Simulation summary

V2MnCoAs2 (R3m) was studied in MACE-MPA-0 (machine-learned potential), where its lowest ω_opt(Γ) (< 0 if imaginary) equals 101.3 cm⁻¹. Within r2SCAN meta-GGA, Ga2GeSe (P-4m2) is found to have a D_calc of 5.08 g/cc and an atomization energy per atom of 3.36 eV per atom. ThBe2H2 (P-3m1) was studied in r2SCAN meta-GGA, where its net magnetization equals 0.00 μB per atom. Within GW (G0W0@PBE), B2AlP2As (P3m1) is found to have a calculated band-gap energy of 1.34 eV. Within r2SCAN meta-GGA, Zr6Cd2O (Fm-3m) is found to have a maximum local moment m_max of 0.11 Bohr magnetons, a magnetization of 0.12 T, a magnitude of the spin polarization at the Fermi level of 45 % and an energy advantage of parallel spin alignment over the best alternative arrangement of 4.3 meV per magnetic atom. Within GGA-PBE, K3MnS4 (Fmm2) is found to have a calculated minimum direct energy gap of 0.96 eV. Within r2SCAN meta-GGA, Lu2In2Zr3O12 (P1) is found to have a D_calc of 7.30 g/cc, an energy above the lowest-energy combination of other phases of 42 meV per atom and an atomization energy per atom of 6.64 eV per atom. Within r2SCAN meta-GGA, Ca4Ni2RuC5 (C2/m) (remark: the magnetic order is undecided) is found to have a net magnetization of 0.02 μB per atom. Within r2SCAN meta-GGA, CaIr4Zn2Ge2 (I4/mmm) is found to have an elastic shear modulus of 81 GPa and a Young's modulus of 208 GPa. diphosphorus pentoxide (Cm) was studied in r2SCAN+rVV10, where its D_calc equals 2.96 g/cc, its energy above the lowest-energy combination of other phases equals 47 meV per atom and its atomization energy per atom equals 5.16 eV per atom. Measurements on P4O10 (H-form, R3c) find a density of 2.3 g/cm³. Measurements on P4O10 (phase not stated) find a cohesive energy of 1612.8 kcal/mol (crystalline, atomization enthalpy at 298 K, thermochemical enthalpies). Within r2SCAN meta-GGA, K8Cr4UO18(NO3)2 (P-1) is found to have a ΔH_f of -1.97 eV per atom. Cs2BaO2 (Pbcn) was studied in HSE06 hybrid DFT, where its calculated band-gap energy equals 2.83 eV.